{"formula": "pyrite cobalt disulfide", "xc": "r²SCAN, at 300 K with vibrations", "volume of the unit cell (12 atoms) [Å³]": 171.0}